First-principles data

r2SCAN+rVV10 predicts that monoclinic Ca₂Sc₃Bi₄ [P2₁/c, monoclinic] has a density of states at the Fermi level with spin-orbit coupling of 0.43 per eV per atom.